Computed values

Calculations on CH/PtSeS bilayer with HSE06 with r2SCAN's spin-orbit shift yield a computed band gap of the bottom layer of 2.11 eV and a computed band gap of the top layer of 4.32 eV.
Calculations on Mo₀.₇₅W₀.₂₅S₂/HfSSe bilayer with HSE06 with r2SCAN's spin-orbit shift yield a computed band gap of the bottom layer of 1.411 eV and a computed band gap of the top layer of 2.064 eV.
Calculations on HfSSe/HfSe₂ bilayer with HSE06 with r2SCAN's spin-orbit shift yield a computed band gap of the bottom layer of 1.13 eV and a computed band gap of the top layer of 1.41 eV.
Calculations on InOBr on ZrS2 with HSE06 with r2SCAN's spin-orbit shift yield a computed band gap of the bottom layer of 1.98 eV and a computed band gap of the top layer of 3.65 eV.
With HSE06 with r2SCAN's spin-orbit shift, we obtain for MoSe2 on WSTe a computed band gap of the bottom layer of 1.65 eV and a computed band gap of the top layer of 1.79 eV.
With HSE06 with r2SCAN's spin-orbit shift, we obtain for WSTe/Mo₀.₅W₀.₅S₂ bilayer a computed band gap of the bottom layer of 2.051 eV and a computed band gap of the top layer of 1.649 eV.
With HSE06 with r2SCAN's spin-orbit shift, we obtain for PtTeS on ZrSe2 a computed band gap of the bottom layer of 1.08 eV and a computed band gap of the top layer of 1.23 eV.
With HSE06 with r2SCAN's spin-orbit shift, we obtain for PdS₂/MoSe₂ bilayer a computed band gap of the bottom layer of 1.795 eV and a computed band gap of the top layer of 2.214 eV.
Calculations on GeSe/ZrS₃ bilayer with HSE06 with r2SCAN's spin-orbit shift (remark: unreliable, as it has next to no gap) yield a computed band gap of the bottom layer of 2.01 eV and a computed band gap of the top layer of 1.82 eV.
Calculations on BiOCl/GaTe bilayer with HSE06 with r2SCAN's spin-orbit shift yield a computed band gap of the bottom layer of 2.11 eV and a computed band gap of the top layer of 3.51 eV.